CoNi (space group R-3m)
functional: PBEsol+DMFT
electronic heat capacity coefficient: 35.60 mJ/(mol K²)